We ran r2SCAN on Ti5Ir6Ga (Immm, no. 71) and found that its mean Bader charge (Ti) is 1.54 e, its mean Bader charge (Ir) is -1.39 e and its mean Bader charge (Ga) is 0.63 e. When C14H14N4 (P-1, no. 2) is calculated with r²SCAN+rVV10, the mean Bader charge (C) is 0.30 e, the mean Bader charge (H) is 0.06 e and the mean Bader charge (N) is -1.26 e. When BiCu3Cr4O12 (Im-3, no. 204) is calculated with r²SCAN+U, the mean Bader charge (Bi) is 2.04 e, the mean Bader charge (Cu) is 1.20 e, the mean Bader charge (Cr) is 2.03 e and the mean Bader charge (O) is -1.15 e. When In3TeI7 (P3m1, no. 156) is calculated with r²SCAN+rVV10, the mean Bader charge (In) is 1.15 e, the mean Bader charge (Te) is -0.44 e and the mean Bader charge (I) is -0.43 e. We ran r2SCAN on Sc2TaGe2 (P4/mbm) and found that its mean Bader charge (Sc) is 1.50 e, its mean Bader charge (Ta) is 0.12 e and its mean Bader charge (Ge) is -1.56 e. We ran r²SCAN+rVV10 on Y3AsTe3 (P63/m, no. 176) and found that its mean Bader charge (Y) is 1.84 e, its mean Bader charge (As) is -1.81 e and its mean Bader charge (Te) is -1.24 e. We ran r2SCAN on Bi6Ti3MoO18 (P1, no. 1) and found that its mean Bader charge (Bi) is 2.00 e, its mean Bader charge (Ti) is 2.31 e, its mean Bader charge (Mo) is 2.85 e and its mean Bader charge (O) is -1.21 e. We ran r2SCAN on Na3Cd2OsO6 (C2/m, no. 12) and found that its mean Bader charge (Na) is 0.87 e, its mean Bader charge (Cd) is 1.24 e, its mean Bader charge (Os) is 2.30 e and its mean Bader charge (O) is -1.23 e.